When La2Bi4O8BrCl (I4/mmm) is calculated with PBEsol, the unit cell volume is 567.2 Å³, the number of formula units Z is 2 and the volume per atom is 17.73 Å³.
When AlB3P4 (P-43m) is calculated with AM05, the cell volume is 111.1 Å³, the number of formula units Z is 1 and the volume per atom is 13.88 Å³.
We ran optB86b-vdW on NaSnTe (P-3m1, no. 164) and found that its unit cell volume (6 atoms) is 225.8 Å³.
When D022 VNi3 is calculated with WC, the conventional cell volume is 85.89 Å³ and the number of atoms in the cell is 8.
When CSiO4 (P2_1, no. 4) is calculated with PBE, the conventional cell volume (Z = 2) is 132.0 Å³.
When TaSbO5 (Pm) is calculated with PET-OMat-S (machine-learned potential), the unit cell volume is 98.89 Å³ and the number of atoms in the cell is 7.
When TlPrCdSe3 (Cmcm, no. 63) is calculated with PBEsol, the unit cell volume is 674.8 Å³ and the number of atoms in the cell is 24.
We ran MACE-MPA-0 (machine-learned potential) on CoNiSi4 (P4/mmm) and found that its unit cell volume (6 atoms) is 78.82 Å³.
When Ti6Cu4In5Pb (Amm2) is calculated with PET-OMat-S (machine-learned potential), the cell volume is 570.8 Å³ and the number of atoms in the cell is 32.
When SrPtAs (P-6m2, no. 187) is calculated with AM05, the volume of the conventional unit cell (3 atoms) is 69.67 Å³ and the volume per atom is 23.22 Å³.
We ran PBE+D3(BJ) on Bi3SbSe2Te4 (Pm) and found that its unit cell volume (10 atoms) is 312.8 Å³.
We ran r2SCAN on Ga3AlN3Sb (Amm2) and found that its conventional cell volume is 233.9 Å³ and its number of atoms in the cell is 16.
When Y3Ga5O12 (Ia-3d) is calculated with r2SCAN, the conventional cell volume is 1853 Å³ and the number of formula units Z is 8.
We ran PBEsol on Bi5Sb3Se12 (Pm, no. 6) and found that its conventional cell volume (20 atoms) is 541.8 Å³.
When CrGeSbO6 (P4_2nm, no. 102) is calculated with r2SCAN+U, the unit cell volume is 185.0 Å³, the number of formula units Z is 2 and the volume per atom is 10.28 Å³.
We ran PBEsol on MgZn2Cd2O5 (Cm, no. 8) and found that its unit-cell volume (20 atoms) is 266.3 Å³ and its volume per atom is 13.31 Å³.